tetragonal ordered In0.5Al0.5Bi in #122 / r²SCAN+rVV10, harmonic, at constant volume / isochoric heat capacity at 298 K from r2SCAN harmonic lattice dynamics: 47.6 J/(mol K)
monoclinic F5InMg in #15 / r²SCAN, harmonic, at constant volume / isochoric heat capacity at 298 K from r2SCAN harmonic lattice dynamics: 145.6 J/(mol K)
Sr2CaPd in Pnma / r²SCAN, harmonic, at constant volume / isochoric heat capacity at 298 K from r2SCAN harmonic lattice dynamics: 98.0 J/(mol K)
hexagonal BeTe4Zn3 in #186 / r²SCAN+rVV10, harmonic, at constant volume / isochoric heat capacity at 298 K from r2SCAN harmonic lattice dynamics: 186.4 J/(mol K)
monoclinic ordered Cs2Ga0.5Al0.5Bi2 in #11, element: Cs / r²SCAN, harmonic, at constant volume / isochoric heat capacity at 298 K from r2SCAN harmonic lattice dynamics: 122.0 J/(mol K)
rhombohedral ordered Hf0.5Zr0.5N in #166 / r²SCAN, harmonic, at constant volume / isochoric heat capacity at 298 K from r2SCAN harmonic lattice dynamics: 39.6 J/(mol K)
Sc4InN3 in P63/mmc / r²SCAN, harmonic, at constant volume / isochoric heat capacity at 298 K from r2SCAN harmonic lattice dynamics: 160.0 J/(mol K)
CdI2-type S2Si / r²SCAN+rVV10, harmonic, at constant volume / isochoric heat capacity at 298 K from r2SCAN harmonic lattice dynamics: 61.8 J/(mol K); vs measured: S2Si (Ibam): heat capacity 77.5 J/(mol K) (298 K)
tetragonal Hf3Se2 in #139 / r²SCAN+rVV10, harmonic, at constant volume / isochoric heat capacity at 298 K from r2SCAN harmonic lattice dynamics: 119.5 J/(mol K)
tetragonal GaNaTe2 in #140 / r²SCAN+rVV10, harmonic, at constant volume / isochoric heat capacity at 298 K from r2SCAN harmonic lattice dynamics: 96.8 J/(mol K)
monoclinic In2O4Sr in #14, element: O / r²SCAN, harmonic, at constant volume / isochoric heat capacity at 298 K from r2SCAN harmonic lattice dynamics: 144.2 J/(mol K)
Rb2Ba2SbP in Cmm2, element: Ba / r²SCAN+rVV10, harmonic, at constant volume / isochoric heat capacity at 298 K from r2SCAN harmonic lattice dynamics: 147.0 J/(mol K)
hexagonal Cu3Sn in #194 / r²SCAN, harmonic, at constant volume / isochoric heat capacity at 298 K from r2SCAN harmonic lattice dynamics: 96.0 J/(mol K); vs measured: Cu3Sn (phase not stated): heat capacity 101 J/(mol K) (298 K)
hexagonal Lu2Se4Zn in #186 / r²SCAN+rVV10, harmonic, at constant volume / isochoric heat capacity at 298 K from r2SCAN harmonic lattice dynamics: 168.0 J/(mol K)
orthorhombic GaSiZr in #63 / r²SCAN, harmonic, at constant volume / isochoric heat capacity at 298 K from r2SCAN harmonic lattice dynamics: 68.1 J/(mol K)
hexagonal Hf5Si3 in #193 / r²SCAN, harmonic, at constant volume / isochoric heat capacity at 298 K from r2SCAN harmonic lattice dynamics: 182.4 J/(mol K)
tetragonal PdTa in #129 / r²SCAN, harmonic, at constant volume / isochoric heat capacity at 298 K from r2SCAN harmonic lattice dynamics: 48.0 J/(mol K)
orthorhombic CrLa2N3 in #71 / r²SCAN+rVV10, harmonic, at constant volume / isochoric heat capacity at 298 K from r2SCAN harmonic lattice dynamics: 127.2 J/(mol K)
monoclinic B8NbRu4Zr3 in #6 / r²SCAN, harmonic, at constant volume / isochoric heat capacity at 298 K from r2SCAN harmonic lattice dynamics: 294 J/(mol K)
hexagonal AuCZr2 in #194 / r²SCAN, harmonic, at constant volume / isochoric heat capacity at 298 K from r2SCAN harmonic lattice dynamics: 86.8 J/(mol K)
alarsite (AlAsO4) / r²SCAN, harmonic, at constant volume / isochoric heat capacity at 298 K from r2SCAN harmonic lattice dynamics: 99.6 J/(mol K)
Sc2GeTe4 in C2/m / r²SCAN, harmonic, at constant volume / isochoric heat capacity at 298 K from r2SCAN harmonic lattice dynamics: 169.4 J/(mol K)
rhombohedral Al3N5ZnZr in #160 / r²SCAN, harmonic, at constant volume / isochoric heat capacity at 298 K from r2SCAN harmonic lattice dynamics: 168 J/(mol K)
kyawthuite (BiO4Sb) in #15 / r²SCAN, harmonic, at constant volume / isochoric heat capacity at 298 K from r2SCAN harmonic lattice dynamics: 114.6 J/(mol K)